Computed values

Ge4SSeTe2 [Cmmm] was studied in r2SCAN, where its cell volume V (16 atoms) equals 383.0 Å³. CdIr$_{5}$La$_{2}$Pt [Cm] was studied in BEEF-vdW, where its cell volume V equals 361.0 Å³ and its number of formula units Z equals 2. FeNiPt$_{2}$ [P4/mmm] was studied in PBEsol, where its cell volume V (Z = 1) equals 52.70 Å³ and its volume per atom equals 13.17 Å³. BaYZn2Ge2 [P-3m1] was studied in PBEsol, where its cell volume V equals 137.1 Å³, its number of atoms in the cell equals 6 and its volume per atom equals 22.85 Å³. Hg$_{2}$Mg$_{4}$SSe$_{4}$Te [Cm] was studied in HSE12, where its cell volume V equals 663.4 Å³ and its number of atoms in the cell equals 24. Within LDA, F$_{6}$SrW [P312] is found to have a cell volume V (Z = 1) of 125.3 Å³ and a volume per atom of 15.66 Å³. half-Heusler MnPtSn [F$\bar{4}$3m] was studied in PBEsol, where its cell volume V equals 229.0 Å³ and its number of atoms in the cell equals 12. langbeinite-type thallium cadmium sulfate was studied in BLYP, where its cell volume V (76 atoms) equals 1241 Å³. Within r2SCAN, O$_{6}$RuZr$_{2}$ [P4$_{2}$/mnm] is found to have a cell volume V of 219.2 Å³ and a number of atoms in the cell of 18. Within PBEsol, CdCsMgP$_{2}$Rb [Pmm2] is found to have a cell volume V of 164.8 Å³, a number of atoms in the cell of 6 and a volume per atom of 27.47 Å³. Within AM05, AgBrCl$_{3}$Na$_{3}$ [Pm$\bar{3}$m] is found to have a cell volume V of 183.8 Å³, a number of formula units Z of 1 and a volume per atom of 22.98 Å³. Al$_{3}$B$_{2}$GaN$_{6}$ [Cm] was studied in r2SCAN+rVV10, where its cell volume V equals 263.8 Å³ and its number of formula units Z equals 2. Ti2H3 [Pn-3m] was studied in r2SCAN, where its cell volume V equals 83.00 Å³ and its number of atoms in the cell equals 10. Within r2SCAN, 6H-BaFeO$_{3}$ is found to have a cell volume V (30 atoms) of 374.4 Å³ and a volume per atom of 12.48 Å³. Within PBE, Co$_{2}$HO$_{6}$Sn [Cm] is found to have a cell volume V (20 atoms) of 217.8 Å³. Within LDA, chalcopyrite cadmium germanium arsenide is found to have a cell volume V (Z = 4) of 387.5 Å³ and a volume per atom of 24.22 Å³. Within r2SCAN+U, Cs3FeO4 [P212121] is found to have a cell volume V of 715.2 Å³, a number of atoms in the cell of 32 and a volume per atom of 22.35 Å³. Within PET-OMat-S (machine-learned potential), tantalum digermanide [Fmmm] is found to have a cell volume V (12 atoms) of 198.2 Å³ and a volume per atom of 16.52 Å³. Within r2SCAN, Mg$_{14}$NiZn [Amm2] is found to have a cell volume V of 661.8 Å³ and a number of formula units Z of 2. Fe$_{2}$MnNi$_{2}$Pt [P4mm] was studied in PBEsol (remark: doubtful), where its cell volume V equals 71.63 Å³ and its number of formula units Z equals 1. Within r2SCAN+U, Ba$_{4}$Mn$_{3}$O$_{12}$Pu [C2/m] is found to have a cell volume V of 558.4 Å³ and a number of atoms in the cell of 40. indium metaphosphate [Cc] was studied in PET-OMAD-S+D3(BJ) (machine-learned potential), where its cell volume V equals 677.0 Å³ and its number of atoms in the cell equals 52. B$_{2}$Ni [P6$_{3}$/mmc] was studied in PET-MAD-S 1.6 (machine-learned potential), where its cell volume V equals 48.25 Å³ and its number of formula units Z equals 2. Within HSE06, niobium trialuminide [P4/mmm] is found to have a cell volume V (4 atoms) of 66.31 Å³.